| Compound | Symmetry | Case | Functional | Remark | Highest spin moment of any atom [Bohr magnetons] |
|---|---|---|---|---|---|
| tetragonal ScGe2TaO8 | I-4m2 | neutral Ge-site vacancy (V_Ge) (site 1 of 2), 24-atom cell | HLE17 | doubtful: differences from other cells or methods may come from unequal k-meshes, smearings or other settings | 0.769 |